According to BLYP, beta1-Ni3Si has a cell volume (Z = 1) of 45.24 Å³ and a volume per atom of 11.31 Å³.